orthorhombic Ag₅Al₇Ba (Imm2, orthorhombic) by DFT-r2SCAN -> N_5d(EF) of Ba in states/(eV·Ba atom) 0.50, N_4d(EF) of Ag in states/(eV·Ag atom) 0.047, N_3p(EF) of Al in states/(eV·Al atom) 0.24
orthorhombic CoRu₂Sc₃(010) surface (Cmmm, orthorhombic), 13.3 Å thick film by DFT-r2SCAN -> average nearest-neighbor distance ⟨dNN⟩ 2.693 angstrom, slab thickness d between the centres of the outermost atoms 11.10 angstrom, shortest interatomic contact 2.672 angstrom
KHoBeF6 (P21/m) by DFT-r2SCAN -> Pugh's ratio B/G 1.86, longitudinal sound velocity vL 4.50 km/s, shear wave velocity 2.52 km/s, average sound speed v_avg 2.80 km/s, characteristic Debye temperature Θ 356 K, glass limit of κ_lat 0.96 W/mK
orthorhombic CaLu₂O₄ (Cmcm, orthorhombic) by PBE0 -> high-frequency dielectric constant ε∞ 3.69, lowest optical phonon frequency at Γ 33 cm-1, ω_max(Γ) with LO–TO splitting 627 cm-1
orthorhombic FeTaZr (Imma, orthorhombic) by DFT-r2SCAN (remark: metallic, and in good metals electrons carry most of the heat) -> Pugh's ratio B/G 2.35, longitudinal sound velocity vL 4.72 km/s, shear wave velocity 2.46 km/s, average sound speed v_avg 2.75 km/s, characteristic Debye temperature Θ 316 K, glass limit of κ_lat 0.80 W/mK
trigonal Nb₃S₈Ti (P3̄m1, trigonal), -1% (0001) biaxial strain by r2SCAN+D3(BJ) -> D(E) averaged from about 0.4 eV below to about 0.4 eV above EF 0.466 states/eV per atom, strain-induced change in total energy 2.691 meV atom⁻¹, average of the two in-plane principal stresses (tension taken as positive) -2.145 GPa
LaPd₃/Ge(111) interface by r2SCAN with HSE06 band edges (remark: this method failed its lab check) -> n-type Schottky barrier height 0.60 eV, p-type Schottky barrier height 0.05 eV
monoclinic La₅Mo₂O₁₂ (C2, monoclinic) by r2SCAN+U -> K0 136 GPa